| compound | symmetry | functional | remark | result |
|---|---|---|---|---|
| HfSi | Cmmm | PET-OMAD-S (machine-learned potential) | - | unit cell volume (4 atoms) 68.82 Å³ |
| ZrTiPd2Cu2Al2 | P-4m2, tetragonal | r2SCAN | - | unit cell volume (8 atoms) 120.3 Å³ |
| beta-LiAl | Fd-3m | PBEsol | - | unit cell volume (Z = 8) 252.4 Å³ |
| alpha-Ti | P63/mmc, hexagonal | HSE12s+SOC | - | unit cell volume (2 atoms) 34.35 Å³ |
| CaI2 | Pnnm, orthorhombic | PBEsol | - | unit cell volume (6 atoms) 239.3 Å³ |
| 2H-TaSe2 | P63/mmc, hexagonal | vdW-DF3-opt2 | - | unit cell volume 132.3 Å³; number of formula units Z 2; volume per atom 22.05 Å³ |
| CsAuZnSe2 | Cmme, orthorhombic | r2SCAN+D4 | - | unit cell volume 573.2 Å³; number of formula units Z 4 |
| alpha-Co | P63/mmc, hexagonal | RPBE | - | unit cell volume (2 atoms) 22.60 Å³; volume per atom 11.30 Å³ |
| CdTe | - | r2SCAN+SOC | - | unit cell volume (Z = 4) 282.3 Å³ |
| Tl3MoO4(HTeO3)·2H2O | P-1, triclinic | r2SCAN+rVV10 | - | unit cell volume 560.1 Å³; number of formula units Z 2; volume per atom 14.74 Å³ |
| Pb2S | Pmma, orthorhombic | r2SCAN+rVV10 | - | unit cell volume 2172 Å³; number of atoms in the cell 78 |
| Au2InSn | Pm, monoclinic | r2SCAN | - | unit cell volume 87.00 Å³; number of atoms in the cell 4 |
| Rh3PtAl4 | Pmmm, orthorhombic | SevenNet-0 (machine-learned potential) | doubtful: it relaxed to a cell whose proportions differ from the given one's by over 8% | unit cell volume 110.3 Å³; number of formula units Z 1; volume per atom 13.79 Å³ |
| HfCu5Al4 | P4/mmm, tetragonal | r2SCAN | - | unit cell volume 136.2 Å³; number of atoms in the cell 10; volume per atom 13.62 Å³ |
| C6H15NO8 | P21, monoclinic | r2SCAN+rVV10 | - | unit cell volume 474.6 Å³; number of atoms in the cell 60 |
| 4H-Ge | - | PET-MAD-S 1.6 (machine-learned potential) | - | unit cell volume 184.2 Å³; number of atoms in the cell 8 |
| rock-salt TiN | Fm-3m | PBE | - | unit cell volume (8 atoms) 76.71 Å³; volume per atom 9.589 Å³ |
| rock-salt YBi | Fm-3m | r2SCAN+rVV10 | - | unit cell volume 249.2 Å³; number of atoms in the cell 8 |
| ZrFe3 | R-3m, rhombohedral | r2SCAN | - | unit cell volume (hexagonal axes, 36 atoms) 513.7 Å³; volume per atom 14.27 Å³ |
| LiCd2AlSe4 | I-4, tetragonal | PBEsol | - | unit cell volume 403.0 Å³; number of atoms in the cell 16 |
| Hf2TiNi2Pd2As4 | Pm | r2SCAN | - | unit cell volume 179.3 Å³; number of atoms in the cell 11; volume per atom 16.30 Å³ |
| BaHfPd2Sb2 | P-3m1, trigonal | MACE-MPA-0 (machine-learned potential) | - | unit cell volume 150.6 Å³; number of atoms in the cell 6 |
| Sn2GeSi | P-4m2, tetragonal | PET-MAD-S 1.6 (machine-learned potential) | - | unit cell volume 112.7 Å³; number of formula units Z 1; volume per atom 28.17 Å³ |
| Pb2In | I4/mmm, tetragonal | MACE-MPA-0 (machine-learned potential) | - | unit cell volume (Z = 2) 181.7 Å³ |
| Rh3Te8 | R-3, rhombohedral | r2SCAN | - | unit cell volume (hexagonal axes) 826.0 Å³; number of atoms in the cell 33 |
| RbAuF4 | Immm | r2SCAN+D3(BJ)-ATM | - | unit cell volume (Z = 4) 401.0 Å³ |
| HgPb2Sn3Te6 | C2/m, monoclinic | PBEsol | - | unit cell volume 747.6 Å³; number of atoms in the cell 24; volume per atom 31.15 Å³ |
| RbCd4As3 | R-3m | PBE | - | unit cell volume (hexagonal axes) 677.8 Å³; number of atoms in the cell 24; volume per atom 28.24 Å³ |
| RhCu2Mg3 | P4/mmm, tetragonal | optB88-vdW | - | unit cell volume 92.43 Å³; number of atoms in the cell 6; volume per atom 15.40 Å³ |
| ZrPtS2Se2 | Pm, monoclinic | r2SCAN+D3(BJ) | - | unit cell volume 130.8 Å³; number of atoms in the cell 6 |
| MgZn4S3Te2 | Imm2 | PET-OMat-S+D3(BJ) (machine-learned potential) | - | unit cell volume 468.0 Å³; number of formula units Z 2 |
| TiGeMoO6 | P-421m, tetragonal | r2SCAN+U | - | unit cell volume (54 atoms) 565.9 Å³; volume per atom 10.48 Å³ |